First-principles data

| crystal | symmetry | theory | unit cell volume [Å³] | number of atoms in the cell |
|---|---|---|---|---|
| Co₃Pd₂Fe₄Ni₃ | P321 | PET-OMat-S (machine-learned potential) | 136.7 | 12 |